Calculated properties

r2SCAN+rVV10 with HSE06 band edges gives Pbam PbZrO3(001) on Fm-3m Ba2MgWO6(100) a VBM of PbZrO3 relative to Ba2MgWO6 of 1.10 eV and a CBM of PbZrO3 relative to Ba2MgWO6 of 0.343 eV.
r2SCAN+rVV10 with HSE06 band edges gives tetragonal HgCdTe2(112) [zincblende (110)] deposited on cubic BeSe(110) a VBM of HgCdTe2 relative to BeSe of 0.924 eV and a CBM of HgCdTe2 relative to BeSe of -1.98 eV.